DFT results

We ran r2SCAN meta-GGA on monoclinic RhPd8Pt2 (C2/m, monoclinic) and found that its ωp is 5.24 eV, its vF,rms is 3.71 ×10⁵ m/s, its resistivity–mean free path product (ρλ) is 8.57 ×10⁻¹⁶ Ω m², its min. plasma freq. is 4.89 eV, its ωp,max is 5.70 eV and its resistivity scaling figure of merit ρλ for the best axis is 7.29 ×10⁻¹⁶ Ω m².
We ran r2SCAN meta-GGA on tetragonal V4W3Mo4 (I4/mmm, tetragonal) and found that its ωp is 6.16 eV, its vF,rms is 6.13 ×10⁵ m/s, its resistivity–mean free path product (ρλ) is 9.06 ×10⁻¹⁶ Ω m², its min. plasma freq. is 5.31 eV, its ωp,max is 6.54 eV and its resistivity scaling figure of merit ρλ for the best axis is 8.01 ×10⁻¹⁶ Ω m².
When monoclinic Ag2Zn3Al2 (C2/m, monoclinic) is calculated with r2SCAN meta-GGA, the ωp is 7.55 eV, the vF,rms is 11.0 ×10⁵ m/s, the resistivity–mean free path product (ρλ) is 10.2 ×10⁻¹⁶ Ω m², the min. plasma freq. is 5.15 eV, the ωp,max is 8.92 eV and the resistivity scaling figure of merit ρλ for the best axis is 7.70 ×10⁻¹⁶ Ω m².
When monoclinic Mo2Pd3Pt4 (C2/m, monoclinic) is calculated with r2SCAN meta-GGA, the ωp is 3.45 eV, the vF,rms is 3.44 ×10⁵ m/s, the resistivity–mean free path product (ρλ) is 16.0 ×10⁻¹⁶ Ω m², the min. plasma freq. is 2.75 eV, the ωp,max is 3.85 eV and the resistivity scaling figure of merit ρλ for the best axis is 13.5 ×10⁻¹⁶ Ω m².
We ran r2SCAN meta-GGA on monoclinic Zr4Pd2In5 (P2/m, monoclinic) and found that its ωp is 2.64 eV, its vF,rms is 3.50 ×10⁵ m/s, its resistivity–mean free path product (ρλ) is 26.7 ×10⁻¹⁶ Ω m², its min. plasma freq. is 1.89 eV, its ωp,max is 3.59 eV and its resistivity scaling figure of merit ρλ for the best axis is 15.0 ×10⁻¹⁶ Ω m².
We ran r2SCAN meta-GGA on tetragonal FeCo2CuN (P4/mmm, tetragonal) and found that its ωp is 3.71 eV, its vF,rms is 3.05 ×10⁵ m/s, its resistivity–mean free path product (ρλ) is 12.5 ×10⁻¹⁶ Ω m², its min. plasma freq. is 3.32 eV, its ωp,max is 4.39 eV and its resistivity scaling figure of merit ρλ for the best axis is 7.96 ×10⁻¹⁶ Ω m².
We ran r2SCAN meta-GGA on tetragonal Co3Ga2Al (P4/mmm, tetragonal) and found that its ωp is 4.26 eV, its vF,rms is 5.14 ×10⁵ m/s, its resistivity–mean free path product (ρλ) is 14.7 ×10⁻¹⁶ Ω m², its min. plasma freq. is 2.90 eV, its ωp,max is 4.80 eV and its resistivity scaling figure of merit ρλ for the best axis is 11.4 ×10⁻¹⁶ Ω m².
When Ti5Ir6Ga (Immm) is calculated with r2SCAN meta-GGA, the ωp is 3.56 eV, the vF,rms is 3.75 ×10⁵ m/s, the resistivity–mean free path product (ρλ) is 18.1 ×10⁻¹⁶ Ω m², the min. plasma freq. is 1.87 eV, the ωp,max is 5.27 eV and the resistivity scaling figure of merit ρλ for the best axis is 8.99 ×10⁻¹⁶ Ω m².
When tetragonal Y2Ir4Ga3Sn (P-4m2, tetragonal) is calculated with r2SCAN meta-GGA, the ωp is 4.25 eV, the vF,rms is 5.56 ×10⁵ m/s, the resistivity–mean free path product (ρλ) is 15.7 ×10⁻¹⁶ Ω m², the min. plasma freq. is 3.44 eV, the ωp,max is 4.60 eV and the resistivity scaling figure of merit ρλ for the best axis is 12.9 ×10⁻¹⁶ Ω m².
When Ba2SmReO6 (Fm-3m) is calculated with r2SCAN meta-GGA, the ωp is 1.70 eV, the vF,rms is 2.08 ×10⁵ m/s and the resistivity–mean free path product (ρλ) is 36.3 ×10⁻¹⁶ Ω m².
We ran r2SCAN meta-GGA on orthorhombic YIrZn (Cmcm, orthorhombic) and found that its ωp is 3.82 eV, its vF,rms is 4.67 ×10⁵ m/s, its resistivity–mean free path product (ρλ) is 17.4 ×10⁻¹⁶ Ω m², its min. plasma freq. is 2.93 eV, its ωp,max is 4.46 eV and its resistivity scaling figure of merit ρλ for the best axis is 14.5 ×10⁻¹⁶ Ω m².
When orthorhombic MnPd3Ge2 (Pnma, orthorhombic) is calculated with r2SCAN meta-GGA, the ωp is 3.26 eV, the vF,rms is 4.56 ×10⁵ m/s, the resistivity–mean free path product (ρλ) is 25.1 ×10⁻¹⁶ Ω m², the min. plasma freq. is 2.85 eV, the ωp,max is 3.93 eV and the resistivity scaling figure of merit ρλ for the best axis is 15.8 ×10⁻¹⁶ Ω m².
We ran r2SCAN meta-GGA on hexagonal Zr3NiRhAuZn3 (P-6, hexagonal) and found that its ωp is 3.17 eV, its vF,rms is 3.48 ×10⁵ m/s, its resistivity–mean free path product (ρλ) is 18.3 ×10⁻¹⁶ Ω m², its min. plasma freq. is 2.47 eV, its ωp,max is 4.22 eV and its resistivity scaling figure of merit ρλ for the best axis is 10.5 ×10⁻¹⁶ Ω m².
We ran r2SCAN meta-GGA on MoFe4Rh (F-43m) and found that its ωp is 3.14 eV, its vF,rms is 2.47 ×10⁵ m/s, its resistivity–mean free path product (ρλ) is 13.7 ×10⁻¹⁶ Ω m² and its spin polarization P of the electric current is 1 %.
When Ca2MnRhO6 (P21/m) is calculated with r2SCAN+U, the ωp is 1.12 eV, the vF,rms is 1.15 ×10⁵ m/s, the resistivity–mean free path product (ρλ) is 50.6 ×10⁻¹⁶ Ω m², the min. plasma freq. is 0.83 eV, the ωp,max is 1.35 eV and the resistivity scaling figure of merit ρλ for the best axis is 39.5 ×10⁻¹⁶ Ω m².
When monoclinic Zr8Fe2Zn (C2/m, monoclinic) is calculated with r2SCAN meta-GGA, the ωp is 1.72 eV, the vF,rms is 1.68 ×10⁵ m/s, the resistivity–mean free path product (ρλ) is 30.5 ×10⁻¹⁶ Ω m², the min. plasma freq. is 1.63 eV, the ωp,max is 1.85 eV and the resistivity scaling figure of merit ρλ for the best axis is 27.4 ×10⁻¹⁶ Ω m².
We ran r2SCAN meta-GGA on rhombohedral MgZn2Ga3 (R-3m, rhombohedral) and found that its ωp is 7.32 eV, its vF,rms is 10.7 ×10⁵ m/s, its resistivity–mean free path product (ρλ) is 10.4 ×10⁻¹⁶ Ω m², its min. plasma freq. is 5.47 eV, its ωp,max is 8.08 eV and its resistivity scaling figure of merit ρλ for the best axis is 8.68 ×10⁻¹⁶ Ω m².
When tetragonal ZrTi2In5 (I4/mmm, tetragonal) is calculated with r2SCAN meta-GGA, the ωp is 3.27 eV, the vF,rms is 4.36 ×10⁵ m/s, the resistivity–mean free path product (ρλ) is 21.1 ×10⁻¹⁶ Ω m², the min. plasma freq. is 2.22 eV, the ωp,max is 3.68 eV and the resistivity scaling figure of merit ρλ for the best axis is 16.7 ×10⁻¹⁶ Ω m².
We ran r2SCAN meta-GGA on tetragonal La2Rh5ZnB2 (P4/mbm, tetragonal) and found that its ωp is 3.60 eV, its vF,rms is 4.83 ×10⁵ m/s, its resistivity–mean free path product (ρλ) is 19.4 ×10⁻¹⁶ Ω m², its min. plasma freq. is 3.17 eV, its ωp,max is 4.34 eV and its resistivity scaling figure of merit ρλ for the best axis is 13.2 ×10⁻¹⁶ Ω m².
We ran r2SCAN meta-GGA on cubic Cu6MgO8 (Fm-3m, cubic) and found that its ωp is 1.53 eV, its vF,rms is 2.65 ×10⁵ m/s, its resistivity–mean free path product (ρλ) is 60.3 ×10⁻¹⁶ Ω m² and its spin polarization P of the electric current is 96 %.
When tetragonal La2CoGa4Sn2 (I4/mmm, tetragonal) is calculated with r2SCAN meta-GGA, the ωp is 2.80 eV, the vF,rms is 4.04 ×10⁵ m/s, the resistivity–mean free path product (ρλ) is 27.0 ×10⁻¹⁶ Ω m², the min. plasma freq. is 2.78 eV, the ωp,max is 2.84 eV and the resistivity scaling figure of merit ρλ for the best axis is 26.1 ×10⁻¹⁶ Ω m².
We ran r2SCAN meta-GGA on orthorhombic ordered Mg0.5Zn0.5Al3 (Amm2, orthorhombic) and found that its ωp is 9.92 eV, its vF,rms is 13.1 ×10⁵ m/s, its resistivity–mean free path product (ρλ) is 6.84 ×10⁻¹⁶ Ω m², its min. plasma freq. is 9.66 eV, its ωp,max is 10.24 eV and its resistivity scaling figure of merit ρλ for the best axis is 6.44 ×10⁻¹⁶ Ω m².
We ran r2SCAN meta-GGA on SrIrIn4 (Pmma) and found that its ωp is 3.35 eV, its vF,rms is 6.72 ×10⁵ m/s, its resistivity–mean free path product (ρλ) is 31.1 ×10⁻¹⁶ Ω m², its min. plasma freq. is 2.74 eV, its ωp,max is 4.15 eV and its resistivity scaling figure of merit ρλ for the best axis is 20.7 ×10⁻¹⁶ Ω m².
When rhombohedral La2Al3Ge (R-3m, rhombohedral) is calculated with r2SCAN meta-GGA, the ωp is 3.38 eV, the vF,rms is 4.65 ×10⁵ m/s, the resistivity–mean free path product (ρλ) is 21.5 ×10⁻¹⁶ Ω m², the min. plasma freq. is 3.08 eV, the ωp,max is 3.52 eV and the resistivity scaling figure of merit ρλ for the best axis is 19.7 ×10⁻¹⁶ Ω m².
We ran r2SCAN meta-GGA on monoclinic MnNi4Sn (C2/m, monoclinic) and found that its ωp is 3.01 eV, its vF,rms is 2.92 ×10⁵ m/s, its resistivity–mean free path product (ρλ) is 17.4 ×10⁻¹⁶ Ω m², its min. plasma freq. is 2.19 eV, its ωp,max is 3.38 eV and its resistivity scaling figure of merit ρλ for the best axis is 14.2 ×10⁻¹⁶ Ω m².
When Ta2Nb3Au (P4/mmm) is calculated with r2SCAN meta-GGA, the ωp is 5.02 eV, the vF,rms is 4.29 ×10⁵ m/s, the resistivity–mean free path product (ρλ) is 9.14 ×10⁻¹⁶ Ω m², the min. plasma freq. is 3.83 eV, the ωp,max is 5.51 eV and the resistivity scaling figure of merit ρλ for the best axis is 7.63 ×10⁻¹⁶ Ω m².
We ran r2SCAN meta-GGA on CaIrN (P42/mmc) and found that its ωp is 5.89 eV, its vF,rms is 8.72 ×10⁵ m/s, its resistivity–mean free path product (ρλ) is 12.7 ×10⁻¹⁶ Ω m², its min. plasma freq. is 2.23 eV, its ωp,max is 7.04 eV and its resistivity scaling figure of merit ρλ for the best axis is 8.98 ×10⁻¹⁶ Ω m².
When orthorhombic Y2ZrIr2In3 (Amm2, orthorhombic) is calculated with r2SCAN meta-GGA, the ωp is 3.60 eV, the vF,rms is 4.43 ×10⁵ m/s, the resistivity–mean free path product (ρλ) is 18.7 ×10⁻¹⁶ Ω m², the min. plasma freq. is 2.81 eV, the ωp,max is 4.72 eV and the resistivity scaling figure of merit ρλ for the best axis is 12.4 ×10⁻¹⁶ Ω m².
When tetragonal MgAgZnAl2 (I4mm, tetragonal) is calculated with r2SCAN meta-GGA, the ωp is 7.14 eV, the vF,rms is 9.65 ×10⁵ m/s, the resistivity–mean free path product (ρλ) is 9.91 ×10⁻¹⁶ Ω m², the min. plasma freq. is 5.84 eV, the ωp,max is 7.70 eV and the resistivity scaling figure of merit ρλ for the best axis is 8.85 ×10⁻¹⁶ Ω m².
When tetragonal KRu2P2 (I4/mmm, tetragonal) is calculated with r2SCAN meta-GGA, the ωp is 3.51 eV, the vF,rms is 4.66 ×10⁵ m/s, the resistivity–mean free path product (ρλ) is 19.2 ×10⁻¹⁶ Ω m², the min. plasma freq. is 2.37 eV, the ωp,max is 3.95 eV and the resistivity scaling figure of merit ρλ for the best axis is 15.4 ×10⁻¹⁶ Ω m².
When MgAgAu (Imm2) is calculated with r2SCAN meta-GGA, the ωp is 8.24 eV, the vF,rms is 12.5 ×10⁵ m/s, the resistivity–mean free path product (ρλ) is 9.28 ×10⁻¹⁶ Ω m², the min. plasma freq. is 7.98 eV, the ωp,max is 8.54 eV and the resistivity scaling figure of merit ρλ for the best axis is 8.66 ×10⁻¹⁶ Ω m².
When tetragonal Y3Pt12Sb (P4/mmm, tetragonal) is calculated with r2SCAN meta-GGA, the ωp is 2.97 eV, the vF,rms is 3.34 ×10⁵ m/s, the resistivity–mean free path product (ρλ) is 21.4 ×10⁻¹⁶ Ω m², the min. plasma freq. is 2.42 eV, the ωp,max is 3.21 eV and the resistivity scaling figure of merit ρλ for the best axis is 19.1 ×10⁻¹⁶ Ω m².